Calculations on Lu4AsP3 [No. 221] with DFT-PBEsol yield a ρ of 8.709 g/cm^3, an average nearest-neighbour interatomic distance of 2.745 angstrom, a unit-cell edge length a of 5.490 angstrom and a mean bond length between the Lu site and its 6 nearest neighbours of 2.745 angstrom.